First-principles data

Formula & Space group & Theory & Shear modulus (VRH average) [GPa] & Aggregate Young's modulus Y (VRH) [GPa] & Second-order elastic constant C11 [GPa] & Second-order elastic constant C12 [GPa] & Second-order elastic constant C13 [GPa] & Second-order elastic constant C33 [GPa] \\
\hline
HfV3Ru4 & P4/mmm & MACE-MPA-0 (machine-learned potential) & 55.10 & 151.5 & 301.8 & 139.5 & 187.3 & 207.6 \\
Sb3O4Br & #123 & MACE-MPA-0 (machine-learned potential) & 23.39 & 60.87 & 144.8 & 77.95 & 16.63 & 47.54 \\